The P-P pair (P_Si–P_Si) in zincblende GeSi (compositionally ordered alloy) was studied in r2SCAN (remark: P_Si–P_Si(+2) can rearrange into a lower defect; P_Si–P_Si can rearrange into a lower defect; P_Si(+1) can rearrange into a lower defect), where its association energy for P_Si^{+} + P_Si^{+} ⇌ (P_Si–P_Si)^{2+} (energy cost of separating the pair) equals -0.28 eV.